{"formula": "BeCd₃S₂Se₂", "sg": "R3m", "xc": "r²SCAN+D3(BJ)-ATM", "unit cell volume (hexagonal axes) [Å³]": 571.7, "number of atoms in the cell": 24}